{"formula": "CsCl-type indium bismuthide", "xc": "GGA-PBEsol", "conventional cell volume [Å³]": 56.47, "number of formula units Z": 1}
{"formula": "Cs₂Pb₂Cl₃I₃", "sg": "P-4m2, No. 115", "xc": "GGA-PBE", "conventional cell volume (10 atoms) [Å³]": 461.3}
{"formula": "HfMoCN", "sg": "P3m1, No. 156", "xc": "MACE-MPA-0 (machine-learned potential)", "conventional cell volume (Z = 1) [Å³]": 45.37}
{"formula": "Pd₈AgSi₂", "sg": "Immm, No. 71", "xc": "r²SCAN", "conventional cell volume (22 atoms) [Å³]": 326.3}